Computed values

Task: estimate the r2SCAN result for LiTiTa2N4 [P-3m1].
Answer: total magnetic moment 0.27 μB/formula unit

Q: What does HSE06 give for Sr7Ga2Sn23O32 [P1]?
A: The net magnetic moment is 0.00 μB per formula unit.